Calculated properties

Calculations on mobile electrons in CaLu2O4 [Pnma, orthorhombic] with HSE06+SOC yield a maximum PF/τ at 300 K of 4.0 ×10¹⁰ W/(m K² s), a maximum PF/τ at 600 K of 11 ×10¹⁰ W/(m K² s) and a maximum PF/τ at 900 K of 19 ×10¹⁰ W/(m K² s).

With DFT-r2SCAN, we obtain for Sr3Ni2Rh7 [R-3m, rhombohedral] a stiffness matrix element C11 of 193 GPa, a stiffness matrix element C12 of 95.4 GPa, a stiffness matrix element C13 of 88.5 GPa, a stiffness matrix element C33 of 214 GPa, a stiffness matrix element C44 of 44.9 GPa and a stiffness matrix element C14 of 8.5 GPa.